Calculated properties

film of P4$_{2}$/mnm SnO$_{2}$(100) on P2$_{1}$/c LaTaO$_{4}$(100) by r2SCAN+rVV10 → separation work 0.790 J/m², shortest film–substrate distance 2.36 angstrom, interface dipole (ID) 1.85 eV